Computed values

r2SCAN meta-GGA gives CuSbF7 in Imma a maximum phonon wavenumber of 724 cm-1, a frequency of the highest longitudinal optical (LO) mode at the Γ point of 724 cm-1, an average phonon frequency of 293 cm-1, a Θ$_D$ from the first moment of the phonon DOS of 561 K, a largest gap in the phonon spectrum of 61 cm-1 and a zero-point energy of 54.4 meV atom⁻¹.

r2SCAN meta-GGA predicts that Ba7Rh(BO3)6 in R-3 has a maximum phonon wavenumber of 1346 cm-1, a frequency of the highest longitudinal optical (LO) mode at the Γ point of 1341 cm-1, an average phonon frequency of 445 cm-1, a Θ$_D$ from the first moment of the phonon DOS of 854 K, a largest gap in the phonon spectrum of 185 cm-1 and a zero-point energy of 82.8 meV atom⁻¹.